DFT results

NaNiGa2Al4 in P4/mmm by GGA-PBEsol => bulk modulus 75 GPa
amorphous Zr44Ge37Hf19 oxide by r2SCAN+rVV10 (remark: a learned potential made the glass) => specific mass 5.72 g cm⁻³
Mo1 Zr2 in C2/m by r²SCAN => cell volume per atom 20.5 Å3/atom
Bi1 Li1 Na2 in P6_3/mmc by r2SCAN+rVV10 => 6s orbital population per Bi atom (occupied states) 1.8, occupied Bi 6s band centre relative to the VBM -9.81 eV, 6p orbital population per Bi atom (occupied states) 4.8, occupied Bi 6p band centre relative to the VBM -1.22 eV